With PBEsol, we obtain for DyMg₂Rh₃ (P3̄m1, #164) a cell volume (6 atoms) of 96.60 Å³.

Calculations on IrPd3 (Pm-3m) with LDA yield a cell volume of 56.30 Å³, a number of atoms in the cell of 4 and a volume per atom of 14.08 Å³.

Calculations on LaLi₅ (F4̄3m, #216) with r2SCAN yield a cell volume of 567.4 Å³, a number of atoms in the cell of 24 and a volume per atom of 23.64 Å³.

With r2SCAN+rVV10, we obtain for Ni₅GaSe₂ (I4/mmm, #139) a cell volume of 231.2 Å³ and a number of formula units Z of 2.

With r2SCAN+D4, we obtain for Cu₃AgAl₄O₈ (R3̄m, #166) a cell volume (hexagonal axes) of 483.9 Å³ and a number of formula units Z of 3.

With PBEsol, we obtain for VW (P4/nmm) a cell volume of 57.12 Å³, a number of formula units Z of 2 and a volume per atom of 14.28 Å³.

Calculations on AgCd₄InTe₂Se₄ (C2, #5) with r2SCAN+rVV10 yield a cell volume of 721.2 Å³ and a number of atoms in the cell of 24.

With LDA, we obtain for vacancy-ordered double perovskite cesium hexabromopalladate(IV) a cell volume of 1081 Å³ and a number of atoms in the cell of 36.

Calculations on AsS₂ (P2₁, #4) with r2SCAN+rVV10 yield a cell volume (Z = 8) of 544.8 Å³ and a volume per atom of 22.70 Å³.

With MACE-MPA-0 (a learned potential that was trained on PBE), at its own relaxed structure and not DFT's, we obtain for ScAu (Pm-3m) a cell volume (Z = 1) of 39.62 Å³.

With MS0, we obtain for SnGeSSe (R3m, #160) a cell volume (hexagonal axes, 12 atoms) of 286.6 Å³.

With r2SCAN0, we obtain for Nd₃Ni₁₃B₂ (P6/mmm, #191) a cell volume of 241.9 Å³, a number of atoms in the cell of 18 and a volume per atom of 13.44 Å³.

With r2SCAN+U, we obtain for AgMo3O4(PO4)3 (P-1) a cell volume (Z = 2) of 608.6 Å³.

With PET-MAD-S 1.6 (machine-learned potential), we obtain for zinc tungstate (ZnWO₄) (P2/c, #13) a cell volume (12 atoms) of 131.1 Å³.

With r2SCAN+U, we obtain for NdCrTeO6 (P-31c) a cell volume (Z = 2) of 234.9 Å³.

Calculations on W₂MoTaN₄ (P3m1, #156) with SevenNet-l3i5 (machine-learned potential) yield a cell volume (8 atoms) of 84.39 Å³.

Calculations on RbH2Br2Cl (Imm2) with r2SCAN+rVV10 yield a cell volume of 317.0 Å³, a number of atoms in the cell of 12 and a volume per atom of 26.42 Å³.

With r2SCAN+U, we obtain for VB₃O₆ (P1̄, #2) a cell volume (Z = 2) of 231.8 Å³.

With r2SCAN, we obtain for Ir3Si4 (Pnma) a cell volume (28 atoms) of 408.5 Å³.

Calculations on CdZnSeTe (P3m1, #156) with PET-OMat-S (machine-learned potential) yield a cell volume of 118.9 Å³ and a number of atoms in the cell of 4.

With r2SCAN+SOC, we obtain for Cd₂GeSiP₄ (I4̄, #82) a cell volume of 349.3 Å³ and a number of formula units Z of 2.

Calculations on ZrNbO₄ (P4̄m2, #115) with LDA yield a cell volume of 61.73 Å³ and a number of formula units Z of 1.

With r2SCAN, we obtain for strontium diazenide (SrN₂) (C2/c, #15) a cell volume (Z = 4) of 184.8 Å³ and a volume per atom of 15.40 Å³.

With r2SCAN+rVV10, we obtain for Li₄MgZn₁₁In₂₀Te₈Se₃₆ (C2, #5) a cell volume (160 atoms) of 4456 Å³ and a volume per atom of 27.85 Å³.